Computed values

Cd2HgMg2S4Se (C2) (C2 order with 56% unlike pairs) was studied in PET-OMAD-S (machine-learned potential), where its ΔE relative to the Imm2 configuration equals 3.005 meV atom⁻¹.